Simulation summary

* bismuth gallium oxide BiGaO3 (space group #8): HSE06 minimum first-shell distance around Ga 1.822 angstrom, maximum first-shell Ga–neighbour separation r_max 1.994 angstrom